* α-silicon nitride, potassium-for-silicon substitution, site 6c at 0.08 0.51 0: DD-RSH-CAM zero-phonon energy for hole capture at a centre of charge -2 4.09 eV, lattice reorganization energy λ (h⁺ capture, initial q = -2) 3.10 eV, mean phonon energy Eph for capture of a hole by the -2 charge state 34 meV, Huang–Rhys factor (lower bound) for hole capture in the -2 charge state 91.8, classical barrier height Eb for nonradiative h⁺ capture at q = -2 0.08 eV
* Ba2TiO4 in P21/c, Nb on Ti's site: hybrid DFT (HSE06) zero-phonon energy for hole capture at a centre of charge 0 4.61 eV, lattice reorganization energy λ (h⁺ capture, initial q = 0) 1.54 eV, mean phonon energy Eph for capture of a hole by the 0 charge state 54 meV, Huang–Rhys factor (lower bound) for hole capture in the 0 charge state 28.6, classical barrier height Eb for nonradiative h⁺ capture at q = 0 1.52 eV, emission peak energy for radiative hole capture in charge state 0 3.06 eV
* Ge2TeSe in R3m, Te on Ge's site, site 3a at 0 0 0.17: r²SCAN+rVV10 with HSE06 band edges (remark: further charges may be stable) zero-phonon energy for hole capture at a centre of charge -1 0.28 eV, lattice reorganization energy λ (h⁺ capture, initial q = -1) 0.30 eV, mean phonon energy Eph for capture of a hole by the -1 charge state 11 meV, Huang–Rhys factor (lower bound) for hole capture in the -1 charge state 27.0, classical barrier height Eb for nonradiative h⁺ capture at q = -1 0.00 eV
* benitoite-type BaSi4O9, potassium-for-barium substitution: r²SCAN with HSE06 band edges (remark: further charges may be stable) ZPL of the conduction-band-to-defect transition (initial charge state 0) 4.90 eV, dFC (electron capture, initial charge state 0) 1.34 eV, avg. phonon energy (e⁻ capture at q = 0) 90 meV, lower-bound Huang-Rhys factor for capture of an electron by the defect with charge 0 14.8, classical energy barrier to non-radiative electron capture by the defect in charge state 0 2.38 eV, free-to-bound emission peak (radiative electron capture, initial q = 0) 3.57 eV